Computed values

Hg2GeSiBi4 (space group I-4, #82)
functional: HSE06
unit-cell volume: 548.9 Å³
number of formula units Z: 2

h-BN (space group P63/mmc)
functional: LDA
unit cell volume (4 atoms): 34.84 Å³
volume per atom: 8.710 Å³

Cd4ZnSe5 (space group I-4, #82)
functional: Stillinger-Weber (force field)
cell volume V: 532.8 Å³
number of formula units Z: 2
volume per atom: 26.64 Å³

LaHfPO6 (space group P312, #149)
functional: PBEsol
volume of the unit cell (Z = 1): 112.4 Å³

B8NAs4Sb3 (space group P3m1, #156)
functional: PBEsol
unit cell volume: 229.7 Å³
number of formula units Z: 1

Ba2MgCd3Ge4 (space group C222, #21)
functional: r2SCAN
cell volume V: 498.6 Å³
number of atoms in the cell: 20

Ta2As3P (space group P1, #1)
functional: GAM
cell volume V (6 atoms): 102.0 Å³

Sc2RuNi (space group Fm-3m, #225)
functional: vdW-DF3-opt1
conventional cell volume: 249.1 Å³
number of atoms in the cell: 16